Calculations on n-type carriers in Ba2Sn (space group Pnma) with HSE06 + SOC yield a maximum S²σ/τ at 300 K of 4.2 ×10¹⁰ W/(m K² s), a maximum S²σ/τ at 600 K of 11 ×10¹⁰ W/(m K² s) and a maximum S²σ/τ at 900 K of 19 ×10¹⁰ W/(m K² s).

Calculations on boron monoselenide (space group R-3m) (at a pressure of 0.5 GPa) with rev-vdW-DF2 yield a lowest zone-center optical phonon frequency (negative if imaginary) of 127.1 1/cm.

Calculations on K2AgRhH6 (space group P-3m1) (on the lattice of Rb2AgRhH6) with LAK yield a calculated minimum direct band gap of 2.494 eV.

With r²SCAN, we obtain for B4NbNi2 (space group Immm) a volume-normalized absorption cross section of a small nanosphere in water (400–700 nm) of 14 μm²/μm³ and a volume-normalized absorption cross section of a small nanosphere in water (700–1350 nm) of 4.5 μm²/μm³.

With r²SCAN+U+rVV10, we obtain for Al2I8Mn (space group C2/m) a formation enthalpy of -0.8 eV atom⁻¹.

Calculations on an isolated Al solute atom in MoN6Ti5 (space group C2/m) with r²SCAN (remark: it replaces Mo; with a chemical potential of 0.0 eV for the replaced atom) yield a solution energy referenced to the solute's elemental chemical potential of -1.46 eV.

With r²SCAN, we obtain for ClEuHfO3 (space group C2/m) an effective mass of electrons along the crystallographic b axis of 3.6 mₑ, an electron effective mass at 13° from the a axis of 14 mₑ and an electron effective mass me* at 13° from the (001) normal of 28 mₑ.

Calculations on Nb2O3N (space group Imm2) with r²SCAN yield a smallest principal value of ħω_p of 0.54 eV, a middle principal plasma frequency normalised by the highest of 0.27, a fraction of incident solar radiation absorbed by a flat surface of 66 %, a luminous transmittance in daylight (10 nm film) of 85 %, a −ε1/ε2 at 633 nm of 0.00 and a R(633 nm) of 21 %.

With r²SCAN+rVV10, we obtain for Cl3La6OsPt2 (space group C2/m) an imaginary part of the interband dielectric function at 3 eV of 8.5 and an imaginary part of the interband dielectric function at 5 eV of 7.0.

With r²SCAN, we obtain for CuNb (space group P4/mmm) a lowest zone-center optical phonon frequency (negative if imaginary) of 179.8 1/cm.

Calculations on B2GdO6Sc (space group R-3) with r²SCAN yield a B–O nearest-neighbor distance of 1.38 Å, a Sc–O nearest-neighbor distance of 2.12 Å and a Gd–O nearest-neighbor distance of 2.34 Å.

Calculations on InRu3Ta2 (space group P4/mmm) with TM yield a calculated energy gap of 0.0 eV.

Calculations on Al2Hf2NbTi (space group P-4m2) with r²SCAN yield a cell volume per atom of 19 Å3/atom.

With r²SCAN+rVV10, we obtain for Ga2SnTe (space group I-42d) an electron DOS effective mass of 0.030 mₑ, a CB effective density of states at 300 K of 1.3e+17 cm⁻³, an energy of the next conduction band above the lowest one of 0.63 eV, a hole effective mass of 0.36 mₑ, a mh* (DOS) of 0.69 mₑ and a 300 K effective density of valence-band states NV of 1.4e+19 cm⁻³.

With r²SCAN, we obtain for Hf3Mn2Zn (space group P4/mmm) a lightness (L*) of 73, a colour parameter a* of 4, a CIE 1976 b* coordinate of 4 and a C* value in CIELAB color space of 6.

With r²SCAN, we obtain for Co2Fe2GeSiV2 (space group P-4m2) a N_3d(EF) of V in states/(eV·V atom) of 0.54, a N_3d(EF) of Fe in states/(eV·Fe atom) of 0.30, a N_3d(EF) of Co in states/(eV·Co atom) of 0.21, a N_4s(EF) of Ge in states/(eV·Ge atom) of 0.003, a N_4p(EF) of Ge in states/(eV·Ge atom) of 0.064 and a N_3p(EF) of Si in states/(eV·Si atom) of 0.080.